Computed values

| Compound | Symmetry | Functional | Remark | Result |
|---|---|---|---|---|
| Ti5Si | Cmmm | PET-OMAD-S (machine-learned potential) | - | unit cell volume (Z = 2) 187.1 Å³ |
| TaCuNi | P63/mmc | LAK | - | unit cell volume 83.77 Å³; number of atoms in the cell 6 |
| MgO4Zn3 | Pmn21, No. 31 | r2SCAN+rVV10 | - | volume of the conventional unit cell (16 atoms) 187.4 Å³; volume per atom 11.71 Å³ |
| InKSe2 | P-3m1, No. 164 | rev-vdW-DF2 | - | conventional cell volume 111.3 Å³; number of atoms in the cell 4 |
| ScNbO4 (scandium niobate) | Pnc2, No. 30 | r2SCAN | - | cell volume 140.2 Å³; number of formula units Z 2 |
| tetragonal zirconium trialuminide | - | PBEsol | - | unit cell volume (Z = 4) 273.1 Å³; volume per atom 17.07 Å³ |
| MgHg4Se5 | I-4m2 | r2SCAN+rVV10 | - | volume of the unit cell 567.6 Å³; number of formula units Z 2 |
| normal spinel magnesium orthostannate | - | rigid-ion Morse (force field) | - | unit cell volume (Z = 8) 649.5 Å³; volume per atom 11.60 Å³ |
| O6Si2Sn | C2, No. 5 | rigid-ion Morse (force field) | - | cell volume V (18 atoms) 266.8 Å³ |
| N5Ta3Zr2 | R-3m, No. 166 | MACE-MPA-0 (machine-learned potential) | - | unit-cell volume (hexagonal axes) 342.5 Å³; number of atoms in the cell 30 |
| Al5As3NSb | Cm, No. 8 | PBEsol | - | cell volume 414.4 Å³; number of formula units Z 2; volume per atom 20.72 Å³ |
| hcp Co | P63/mmc | r2SCAN | - | unit cell volume (2 atoms) 21.24 Å³; volume per atom 10.62 Å³ |
| Co4Fe5 | I4/mmm, No. 139 | EAM (force field) | - | cell volume (18 atoms) 205.1 Å³ |
| Au2CuIn4 | R-3m, No. 166 | TM | - | unit cell volume (hexagonal axes) 447.1 Å³; number of atoms in the cell 21 |
| AgInSn2 | P4/mmm, No. 123 | SCAN+rVV10 | doubtful: it relaxed to a cell whose proportions differ from the given one's by over 8% | unit cell volume (4 atoms) 96.44 Å³; volume per atom 24.11 Å³ |
| LaAu2Cd2 | I4/mmm | r2SCAN | - | volume of the conventional unit cell (Z = 2) 234.7 Å³ |
| C15 TaV2 | Fd-3m, No. 227 | r2SCAN+SOC | - | cell volume V 357.0 Å³; number of atoms in the cell 24 |
| CGe3Pb2Zr2 | Pmm2, No. 25 | r2SCAN | - | cell volume 210.7 Å³; number of atoms in the cell 8; volume per atom 26.34 Å³ |
| MgSc2Rh | P4/mmm | LDA | - | unit cell volume (Z = 1) 75.45 Å³ |
| Nb2S8SnTi | P-1, No. 2 | vdW-DF | - | volume of the unit cell (Z = 1) 278.1 Å³ |
| YSbO3 | R3m | SCAN+rVV10 | - | unit cell volume (hexagonal axes) 261.5 Å³; number of atoms in the cell 15; volume per atom 17.43 Å³ |
| Ba2C2I | C2/c, No. 15 | r2SCAN | - | unit-cell volume 610.7 Å³; number of formula units Z 4 |
| Ta2C (tantalum hemicarbide) | Pbcn, No. 60 | r2SCAN | - | cell volume V 165.4 Å³; number of formula units Z 4 |
| Os2ZrSn | Fm-3m | r2SCAN | - | unit-cell volume 271.2 Å³; number of atoms in the cell 16 |
| RbSrSbCl6 | P312 | HSE06 | - | unit cell volume 329.6 Å³; number of atoms in the cell 9; volume per atom 36.62 Å³ |
| BrCsI2Sn | Pmmm, No. 47 | PBEsol | - | cell volume V 210.2 Å³; number of formula units Z 1 |
| CrFe3Zr2 | R-3m, No. 166 | PBEsol | not the ground state | cell volume (hexagonal axes, Z = 3) 245.8 Å³ |
| Nb3O8Sn | P2, No. 3 | r2SCAN | - | unit cell volume (Z = 1) 153.5 Å³ |
| S3SeZn4 | Pm, No. 6 | Stillinger-Weber (force field) | - | volume of the conventional unit cell (8 atoms) 165.9 Å³; volume per atom 20.74 Å³ |
| K4BrCl3 | Im-3m | r2SCAN+D4 | - | unit-cell volume 442.0 Å³; number of formula units Z 2; volume per atom 27.62 Å³ |
| GaO8V3 | Cm, No. 8 | r2SCAN+U | - | conventional cell volume (24 atoms) 273.1 Å³; volume per atom 11.38 Å³ |
| AlPt3Zn2Zr3 | Amm2, No. 38 | r2SCAN | - | unit-cell volume (18 atoms) 315.0 Å³; volume per atom 17.50 Å³ |